Calculated properties

When antimony at the selenium position (Sb_Se) (site 3 of 4) in hexagonal W3VSe8 (P-6m2, no. 187) (1 out of 24) is calculated with rev-vdW-DF2, the lattice constant a is 3.321 Å, the lattice constant c is 25.88 Å, the mean distance from the doped site to its 3 nearest neighbours is 2.759 Å and the change in volume per atom is 0.021 %.